Computed values

crystal; space group; theory; remark; result
C12H44Cl6N6O4; P-1; r2SCAN+rVV10; -; "unit cell volume 635.8 Å³; number of formula units Z 1"
TaVO5; P21/m; MACE-MPA-0+D3(BJ) (machine-learned potential); -; "cell volume 171.1 Å³; number of formula units Z 2"
CrPt6Bi; P4/mmm; PBEsol; -; "cell volume V 127.3 Å³; number of atoms in the cell 8; volume per atom 15.91 Å³"
Co8Ru; I4/mmm; HSE06; -; "unit cell volume (18 atoms) 211.5 Å³; volume per atom 11.75 Å³"
Hg7InS6Cl5; P-1; vdW-DF-cx; -; "unit-cell volume 955.3 Å³; number of atoms in the cell 38"
rock-salt CrN; Fm-3m; PBE+D2; "not the ground state; doubtful"; unit cell volume (8 atoms) 70.28 Å³
InGaAl2N4; Pm; PBE; -; "conventional cell volume 97.68 Å³; number of formula units Z 1"
Na2AlCoO4; P2/m; PBEsol; -; "cell volume V 74.97 Å³; number of atoms in the cell 8"